{"compound": "Au4ZnIn", "space_group": "P21/m", "method": "DFT-r2SCAN", "energy above hull [meV/atom]": 51, "cohesive energy [eV/atom]": 3.07, "states at Fermi level [per eV per atom]": 0.32, "unenhanced Sommerfeld coefficient [mJ/(mol K²)]": 4.56, "density [g/cm³]": 14.91, "formation energy with spin-orbit coupling [eV/atom]": -0.142}